[r2SCAN+rVV10] tin(IV) selenide (P42/nmc): net magnetic moment = 0.00 μB per formula unit
[GGA-PBEsol] Al2Ni3Co (P4mm) (remark: another spin order may be lower): net magnetic moment = 0.58 μB per formula unit
[r²SCAN] MgCu2O4 (Pca21): net magnetic moment = 0.00 μB per formula unit
[r2SCAN+rVV10] SnIn4Te4 (Pa-3): net magnetic moment = 0.00 μB per formula unit
[GGA-PBEsol] zircon-type CrTmO4 (remark: doubtful: a reported test of magnetic order or of stability may not show what is said of it): net magnetic moment = 1.01 μB per formula unit
[r2SCAN+rVV10] Pb2Rh (I4/mcm): net magnetic moment = 0.00 μB per formula unit
[r²SCAN] LuAsTe (Pnma): net magnetic moment = 0.00 μB per formula unit
[GGA-PBEsol] SnGa2Fe4Ge (I4/mmm) (remark: another spin order may be lower): net magnetic moment = 0.71 μB per formula unit
[r2SCAN+U] CoS2O7 (C2): net magnetic moment = 0.00 μB per formula unit
[r²SCAN] FeMnZr (Amm2): net magnetic moment = 2.90 μB per formula unit
[r2SCAN+rVV10] SnSiTe3 (C2/m): net magnetic moment = 0.00 μB per formula unit
[r2SCAN+rVV10] Ba2PCl (Fd-3m): net magnetic moment = 0.00 μB per formula unit
[r2SCAN+rVV10] Rb2BiPuSe4 (P2/m): net magnetic moment = 0.00 μB per formula unit
[r2SCAN+rVV10] BiAg2SbSe4 (R-3m): net magnetic moment = 0.00 μB per formula unit
[DFT-LDA] Mn3ZnO4 (P-43m) (remark: not the ground state): net magnetic moment = 14.94 μB per formula unit
[r²SCAN] Ti3ScC4 (R-3m): net magnetic moment = 0.00 μB per formula unit
[r2SCAN+U] FeAlO3 (R-3): net magnetic moment = 0.00 μB per formula unit
[r²SCAN] hexagonal ditantalum nitride (P-31m): net magnetic moment = 0.00 μB per formula unit
[r²SCAN] Li2CoH4 (I4/mmm): net magnetic moment = 0.00 μB per formula unit
[r²SCAN] CrIn2F5 (Cmcm): net magnetic moment = 0.00 μB per formula unit
[r²SCAN] HgLi2 (P6/mmm): net magnetic moment = 0.00 μB per formula unit
[GGA-PBE] Be7Na4P6 (C2): net magnetic moment = 0.00 μB per formula unit
[r²SCAN] ScMgCo4B4 (Cmmm): net magnetic moment = 0.00 μB per formula unit
[r²SCAN] Tl3MgCa2 (P-3m1): net magnetic moment = 0.00 μB per formula unit